{"compound": "Zr2TaCN2", "space_group": "I4/mmm", "system": "(001) surface", "method": "the study of adsorption in HSE06 (starting from r2SCAN's structures)", "adsorption energy E_ads of H at the HSE06 level [eV]": 0.03}
{"compound": "Ag2CdSnSe3S(010) surface", "space_group": "Cm, No. 8", "method": "the study of adsorption in HSE06 (starting from r2SCAN+rVV10's structures)", "remark": "at this coverage", "adsorption energy E_ads of H at the HSE06 level [eV]": 0.70}